Calculated properties

With DFT-r2SCAN, we obtain for SrSb2O6 [P63/mcm] (at 600 K) a κ_lat (a axis) of 6.7 W/mK, a b-axis lattice thermal conductivity of 6.7 W/mK and a lattice thermal conductivity along [001] of 2.8 W/mK.
Calculations on Co2Y [P6/mmm] with DFT-r2SCAN yield a CIE L* of 81, a colour parameter a* of -2, a b* coordinate in CIELAB colour space of 0.00 and a chroma C* of 2.
Calculations on ordered Ba0.25Sr0.375Ca0.375 [Pmmm] with DFT-r2SCAN yield a number of electrons in occupied 5p states per Ba atom of 6.0 and a Ba 5p-band center vs. E_F (occupied states) of -14.54 eV.
With DFT-r2SCAN, we obtain for CrPt6Sc [P4/mmm] a largest spin magnetic moment in an atom-centered sphere of 3.26 Bohr magnetons.
With DFT-r2SCAN, we obtain for Ti2CuSn [I4/mmm] a highest magnetic moment on any atom of 0.93 Bohr magnetons, a saturation magnetic polarisation J_s of 0.00 T, an unsigned degree of spin polarisation at E_F of 0.00 % and a lowest energy among non-FM spin configurations, referenced to FM of -26 meV per magnetic atom.
Calculations on Mg3O8SnZn3 [C2/m] with DFT-r2SCAN yield a calculated band gap of 2.51 eV.
Calculations on La2Pd4AgSb3 [P-4m2] with DFT-r2SCAN yield an electric field gradient (EFG) V_zz at lanthanum nuclei of 1.08 ×10²¹ V/m², a (V_xx − V_yy)/V_zz at the La site of 0.58, an absolute value of the nuclear quadrupole coupling constant of lanthanum of 5.40 MHz, a highest NQR transition frequency for La of 1.11 MHz, an electric field gradient (EFG) V_zz at silver nuclei of 7.26 ×10²¹ V/m² and a (V_xx − V_yy)/V_zz at the Ag site of 0.00.
With r2SCANh, we obtain for LaP2 [Cc] a calculated E_g^dir of 1.41 eV, a density ρ of 4.79 g cm⁻³ and a formation energy ΔE_cp relative to the most competing phases of -9 meV per atom. When it is measured, the density is 4.86 g/cm³ (high-temperature LaAs2 type, single crystal).
Calculations on mobile electrons in AuLa3O6 [P2/m] with HSE06 with spin–orbit coupling yield a thermoelectric power at 300 K and a carrier density of 1e+18 cm⁻³ of -548 μV K⁻¹, a thermoelectric power at 300 K and a carrier density of 1e+19 cm⁻³ of -351 μV K⁻¹, a thermoelectric power at 300 K and a carrier density of 1e+20 cm⁻³ of -168 μV K⁻¹ and a thermoelectric power at 300 K and a carrier density of 1e+21 cm⁻³ of -48 μV K⁻¹.
Calculations on MnSn2Y6 [P-62m] with DFT-r2SCAN yield a partial DOS of Y 4d states at E_F per eV and Y atom of 0.65, a partial DOS of Mn 3d states at E_F per eV and Mn atom of 0.56, a partial DOS of Sn 5s states at E_F per eV and Sn atom of 0.008 and a partial DOS of Sn 5p states at E_F per eV and Sn atom of 0.19.
Calculations on O12Rb2Ta3U [R-3m] with DFT-r2SCAN yield a θ_CW of 14 K.
Calculations on Ca4MgN6Si2 [Fddd] with DFT-r2SCAN yield a root mean square displacement (RMSD) of Ca along the crystallographic a axis at 298 K of 0.105 Å, a √⟨u_b²⟩ of Ca at 298 K of 0.076 Å, a u_rms,∥c(Ca, 298 K) of 0.091 Å, a root mean square displacement (RMSD) of Mg along the crystallographic a axis at 298 K of 0.067 Å, a √⟨u_b²⟩ of Mg at 298 K of 0.117 Å and a u_rms,∥c(Mg, 298 K) of 0.075 Å.
With DFT-HSE06, we obtain for C6H10BaNiO11 [Cc] a calculated band gap of 5.83 eV.
With DFT-r2SCAN, we obtain for AsCaHO5Zn [P2_12_12_1] a maximum Pockels coefficient r_max of 0.07 pm/V, a max. electro-optic FOM (n³r) of 0.43 pm/V and a highest n³r normalized by the relative permittivity in the field direction of 0.04 pm/V.
Calculations on S2Sc2Te [Immm] with r2SCAN+rVV10 yield a density ρ of 3.77 g cm⁻³, a formation energy ΔE_cp relative to the most competing phases of 25 meV per atom and a cohesive energy E_c of 5.35 eV/atom.
Calculations on AsN2S3Sc6 [C2/m] with DFT-r2SCAN yield a number of electrons in occupied 2p states per N atom of 4.3, a N 2p-band center vs. E_F (occupied states) of -4.21 eV, a number of electrons in occupied 3p states per S atom of 4.8 and a S 3p-band center vs. E_F (occupied states) of -4.91 eV.
With DFT-r2SCAN, we obtain for LiAgCl2 [I-42d] an energy separation between the two highest valence bands of 0.15 eV.
With r2SCAN+D3(BJ), we obtain for Al2Ga2SeTe5 [Cm] a density ρ of 5.380 g cm⁻³, a nearest-neighbor distance averaged over all atoms of 2.570 Å, a lattice parameter a of 21.07 Å, a unit-cell parameter b of 4.046 Å, a c-axis length of 6.593 Å and a conventional-cell β of 90.78 deg.
With DFT-HSE06, we obtain for Rh [Fm-3m] an electronic density of states near the Fermi level (within about 0.2 eV) of 0.894 states/eV per atom and a mean magnitude of the group velocity on the Fermi surface of 7.963 10⁵ m/s.
With r2SCAN+rVV10 with HSE06 band edges, we obtain for Se replacing P in GeP2 [Pbam] (4g site at (0.16, 0.3, 0)) (remark: further charges may be stable) a trap level E_t − E_v (+1/-1) of 1.54 eV and a trap depth E_c − E_t (+1/-1) of 0.09 eV.
With DFT-r2SCAN, we obtain for Bi2Si2Ti5 [Cmce] a R(450 nm) of 43 %, a R(550 nm) of 46 %, a R(633 nm) of 47 % and a R(650 nm) of 48 %.
Calculations on O17Ru5Sr3 [P-1] with DFT-r2SCAN yield a density ρ of 4.92 g cm⁻³ and a cohesive energy E_c of 5.01 eV/atom.
Calculations on Ga3YZn4 [P4/mmm] with DFT-r2SCAN yield a heat of formation of -0.31 eV/atom.
With PET-OMAD-S (machine-learned potential), we obtain for a neutral N vacancy (site 4 of 4) in V2W3CN4 [P3m1] (40-atom cell, from the pure elements) a formation energy of 2.29 eV.
With r2SCAN shifted to the HSE06 gap with spin–orbit coupling, we obtain for K2O6PbSe2 [R-3m] a direct absorption onset at α = 1 μm⁻¹ of 4.48 eV, a calculated energy difference ΔE (absorption onset minus band gap) of 0.44 eV, a direct absorption onset at α = 10 μm⁻¹ of 4.48 eV, a direct-transition absorption coefficient α(589 nm) of 0.00 per μm and a theoretical maximum power conversion efficiency of a 0.5 μm thick solar cell from direct absorption of 0.0 %.
With DFT-HSE06, we obtain for the (13-3) SeTe2Zn3 surface [Cc] (Zn-terminated, with Zn4Te4Se2 beneath, from the bulk band edges) a surface ionization potential of 5.78 eV.
With r2SCAN+rVV10, we obtain for AsPdSe4 [P2/m] a bulk modulus B_0 of 42 GPa.
With DFT-r2SCAN, we obtain for AsS5Sc5 [C2/m] an average Bader charge of Sc of 1.74 e, an average Bader charge of As of -1.76 e and an average Bader charge of S of -1.39 e.
With r2SCAN shifted to the HSE06 gap, we obtain for Au2Am(SO4)4 [C2/m] a calculated energy difference ΔE (absorption onset minus band gap) of 0.05 eV, a direct absorption onset at α = 10 μm⁻¹ of 2.04 eV and a theoretical maximum power conversion efficiency of a 0.5 μm thick solar cell from direct absorption of 18.0 %.
Calculations on a Te antisite on the In site in In2O16Rb2Te6 [P-1] (defect at 1f (0.5, 0, 0.5), synthesis conditions under which it forms most readily) with r2SCAN with HSE06 band edges (remark: further charges may be stable) yield a defect formation energy at the valence band maximum (q = +3) of -4.22 eV, a defect formation energy at the valence band maximum (q = +2) of -2.51 eV and a defect formation energy at the valence band maximum (q = +1) of -1.43 eV.
Calculations on AgIrO6Te [P-31c] with DFT-r2SCAN yield a largest spin magnetic moment in an atom-centered sphere of 0.69 Bohr magnetons.
Calculations on CaCsH4Rb [I4mm] with DFT-PBEsol (remark: without LO-TO splitting) yield a highest phonon wavenumber at q = 0 (without LO–TO splitting) of 1116 cm-1.